Computed values

Calculations on Ti2Ni2Zn3 in C2/m, #12 with DFT-PBEsol yield a unit cell volume of 188.3 Å³, a number of atoms in the cell of 14 and a volume per atom of 13.45 Å³.
With r²SCAN+D3(BJ), we obtain for ordered Ga0.75Al0.25P in P3m1, #156 a unit cell volume (8 atoms) of 162.5 Å³ and a volume per atom of 20.32 Å³.
Calculations on ordered TiSe1.5S0.5 in P-3m1, #164 with r²SCAN+rVV10 yield a unit cell volume of 256.8 Å³, a number of atoms in the cell of 12 and a volume per atom of 21.40 Å³.
With RPBE, we obtain for monazite samarium orthophosphate a unit cell volume of 304.6 Å³ and a number of atoms in the cell of 24.
With PET-OMAD-S (machine-learned potential), we obtain for SrPdSb in Cmcm, #63 a volume of the conventional unit cell (12 atoms) of 318.9 Å³.
Calculations on Ca2In2SeS4 in P-3m1, #164 with rev-vdW-DF2 yield a conventional cell volume of 232.3 Å³ and a number of formula units Z of 1.
With MACE-MPA-0 (machine-learned potential), we obtain for β-tellurium trioxide a unit cell volume (hexagonal axes, 24 atoms) of 291.8 Å³.
With optB88-vdW, we obtain for 2H-WSSe in P63mc a unit cell volume (Z = 2) of 118.3 Å³ and a volume per atom of 19.72 Å³.
Calculations on triiron silicide in Pm-3n, #223 with DFT-PBEsol yield a unit cell volume (Z = 2) of 87.49 Å³.
Calculations on ZnInAl3As4Se in R3m, #160 with DFT-HSE06 yield a volume of the conventional unit cell (hexagonal axes, 30 atoms) of 723.9 Å³.
With SevenNet-0 (machine-learned potential), we obtain for LuBiAl2O6 in R3, #146 a volume of the unit cell (hexagonal axes) of 323.2 Å³ and a number of formula units Z of 3.
Calculations on ZnCdSeTe in P3m1, #156 with DFT (LDA) yield a unit cell volume of 109.7 Å³, a number of formula units Z of 1 and a volume per atom of 27.42 Å³.
Calculations on Zr6PtSi2 in P-62m, #189 with PET-MAD-S 1.6 (machine-learned potential) yield a unit cell volume of 181.8 Å³ and a number of formula units Z of 1.
With r²SCAN+rVV10, we obtain for Cs2HgBe11NiHf12Te12 in P1, #1 a unit cell volume (Z = 1) of 935.2 Å³.
With DFT-PBEsol, we obtain for Fr3CuAg2As2 in C2/m, #12 a cell volume V of 512.7 Å³ and a number of atoms in the cell of 16.
Calculations on Ti2CSn MAX phase with DFT-PBE yield a conventional cell volume of 120.5 Å³, a number of formula units Z of 2 and a volume per atom of 15.06 Å³.
With r²SCAN+rVV10, we obtain for La2Th in P6/mmm, #191 a unit cell volume (3 atoms) of 101.6 Å³ and a volume per atom of 33.86 Å³.
Calculations on ScGaAl2N4 in P2/m with DFT-HSE06 yield a conventional cell volume (8 atoms) of 74.43 Å³.
With DFT (LDA), we obtain for hexagonal cadmium(II) sulfide a unit-cell volume of 96.30 Å³ and a number of atoms in the cell of 4.
With r²SCAN+SOC, we obtain for WMoNSi in Pmm2, #25 a cell volume (Z = 1) of 51.06 Å³.
Calculations on Cd6S2TeSe3 in Cm with DFT-r2SCAN yield a unit cell volume (24 atoms) of 687.5 Å³.
With DFT-r2SCAN, we obtain for iridium in I4/mmm, #139 a cell volume of 29.51 Å³ and a number of atoms in the cell of 2.
Calculations on AgLaZnIn2 in I4mm, #107 with r²SCAN+rVV10 yield a unit-cell volume (Z = 2) of 232.1 Å³.
With SevenNet-0 (machine-learned potential), we obtain for titanium(III) phosphate in Cmcm, #63 (remark: doubtful: it relaxed to a cell whose proportions differ from the given one's by over 8%) a unit-cell volume of 275.9 Å³ and a number of formula units Z of 4.
With DFT-HSE06, we obtain for Cd2Si2BiAs3 in C2, #5 a cell volume (Z = 2) of 417.0 Å³ and a volume per atom of 26.06 Å³.
Calculations on Bi6TeSe5 in P3m1, #156 with GFN1-xTB (tight binding) yield a cell volume V (Z = 1) of 328.7 Å³.
With r²SCAN+D3(BJ), we obtain for CSe2 in P42/mnm a cell volume V (6 atoms) of 184.5 Å³ and a volume per atom of 30.75 Å³.
With r²SCAN+rVV10, we obtain for Rb2KLaCl6 in P21/c, #14 a unit cell volume (Z = 2) of 670.6 Å³.
Calculations on IrCu4Al5 in P4/mmm with DFT-HSE06 yield a cell volume (Z = 1) of 133.0 Å³.
With r²SCAN+rVV10, we obtain for CrGeS3 in R-3, #148 a unit cell volume (hexagonal axes) of 581.1 Å³ and a number of formula units Z of 6.
With PET-OMat-S (machine-learned potential), we obtain for germanium(IV) nitride in I-43d, #220 a conventional cell volume (28 atoms) of 326.1 Å³.
Calculations on ThZnAs2 in P3m1, #156 with DFT-r2SCAN yield a unit cell volume of 104.0 Å³, a number of atoms in the cell of 4 and a volume per atom of 26.00 Å³.